monoclinic strontium magnesium phosphide Sr2Mg2P3 (C2/m); r2SCAN meta-GGA; static dielectric constant: 14.6
Cs4Zn3F10 (Cmce); r2SCAN meta-GGA; static dielectric constant: 8.3
stephanite (Ag5SbS4); r2SCAN meta-GGA; static dielectric constant: 17.0
MgZrN2 (Pnma); r2SCAN meta-GGA; static dielectric constant: 21.8
La3ThO5N (P-3m1); HSE06 hybrid DFT; static dielectric constant: 42.2
Sr3Ta6Si4O26 (P-62m); r2SCAN meta-GGA; static dielectric constant: 43.9
tetragonal ZnSiN2 (I-42d), -2% (110) biaxial strain; DFT (PBEsol); static dielectric constant: 9.3
hexagonal Ba3B2Hf3O12 (P-62m); DFT (PBEsol); static dielectric constant: 21.4